Formula	Space group	Theory	Spin moment of Mn [μB]	measured
Nb2Mn4O9	P-3c1, #165	HSE06 hybrid DFT	4.22	ordered moment 5 μB (for Mn, approximate, neutron diffraction)
Mn3B4	Immm, #71	revTPSS	1.69	ordered moment 0.44 μB (orthorhombic, for Mn, 4.2 K, Mn II site)
Cu2MnIn	Fm-3m	r2SCAN meta-GGA	4.00	-